DFT results

Calculations on CsBS3O11 (P2_1/c, #14) with r²SCAN yield a Vzz(Cs) of -1.71 ×10²¹ V/m², an asymmetry parameter of the electric field gradient at Cs of 0.42, a magnitude of CQ(Cs) of 0.142 MHz, a highest zero-field quadrupole resonance frequency of the Cs nuclei of 0.030 MHz, a Vzz(B) of 0.54 ×10²¹ V/m² and an asymmetry parameter of the electric field gradient at B of 0.67.

With r²SCAN, we obtain for MnZrSe3 (C2/m, #12) an effective hole mass 12° away from the [101] direction of 0.46 m_0, a hole mass along the b-axis of 1.1 m_0 and an effective hole mass 12° away from the [10−1] direction of 1.1 m_0.

With r²SCAN+rVV10, we obtain for R-3m CdCl2(0001) on P63mc ZnO(0001)B, fit 2 a work of separation W_sep of 0.404 J m-2 and a minimum atom–atom distance between film and substrate of 2.36 Å.

With r²SCAN shifted to the HSE06 gap, we obtain for LiEuF3 (Pm-3m, #221) a photon energy hν at the 10 per micron onset of direct absorption of 4.89 eV, a direct optical absorption coefficient α at λ = 589 nm of 0.00 per μm and a theoretical maximum power conversion efficiency of a 0.5 μm thick solar cell from direct absorption of 1.1 %.

Calculations on CoAuF5 (C2/c) with r²SCAN+U yield a conduction-band effective mass of 5.90 m_0.

With PBEsol, we obtain for TaCo2Ni (R-3m) an elastic modulus C33 of 481.0 GPa, an elastic modulus C44 of 114.8 GPa, a Poisson's ratio (Hill) of 0.293, a polycrystalline longitudinal sound velocity of 5.852 km s⁻¹, a polycrystalline shear wave velocity of 3.167 km s⁻¹ and a θD from the mean sound velocity of 464.2 K.

With r²SCAN, we obtain for Na2CdZn3AlGaO8 (P1, #1) a θD from the mean sound velocity of 402.1 K.

Calculations on Ru-99 Moessbauer spectrometry of TaRuPt2 (P4/mmm, #123) with r²SCAN yield a δ(Ru) relative to metallic Ru of -0.29 mm/s, a ruthenium nuclear quadrupole coupling e²Qq of -0.21 mm/s, a Vzz(Ru) of -2.74 ×10²¹ V/m² and an asymmetry parameter of the electric field gradient at Ru of 0.00.